DFT results

Calculations on Cs$_{2}$CuCrSe$_{4}$ (space group Fddd) with r2SCAN+rVV10 yield a V$_{zz}$ at the Cs nucleus of -1.34 ×10²¹ V/m², an asymmetry parameter of the electric field gradient at Cs of 0.79, a Cs quadrupolar coupling constant C$_{Q}$ (absolute value) of 0.111 MHz, a frequency of the uppermost Cs NQR line of 0.022 MHz, a V$_{zz}$ at the Cu nucleus of -2.61 ×10²¹ V/m² and an asymmetry parameter of the electric field gradient at Cu of 0.03. Calculations on Y$_{2}$RhPt$_{5}$ (space group Pbam) with r²SCAN yield a V$_{zz}$ at the Y nucleus of -0.61 ×10²¹ V/m², an asymmetry parameter of the electric field gradient at Y of 0.13 and an asymmetry parameter of the electric field gradient at Rh of 0.07. Calculations on CaYZnAl (space group P4mm) with r²SCAN yield a V$_{zz}$ at the Zn nucleus of 2.10 ×10²¹ V/m², an asymmetry parameter of the electric field gradient at Zn of 0.00, a Zn quadrupolar coupling constant C$_{Q}$ (absolute value) of 6.20 MHz, a frequency of the uppermost Zn NQR line of 1.86 MHz, a V$_{zz}$ at the Al nucleus of -1.08 ×10²¹ V/m² and an asymmetry parameter of the electric field gradient at Al of 0.00. With r²SCAN, we obtain for SrCa$_{2}$IrO$_{5}$ (space group Immm) a V$_{zz}$ at the Sr nucleus of 4.05 ×10²¹ V/m², an asymmetry parameter of the electric field gradient at Sr of 0.69, a Sr quadrupolar coupling constant C$_{Q}$ (absolute value) of 29.9 MHz, a frequency of the uppermost Sr NQR line of 4.78 MHz, a V$_{zz}$ at the Ca nucleus of 1.88 ×10²¹ V/m² and an asymmetry parameter of the electric field gradient at Ca of 0.83.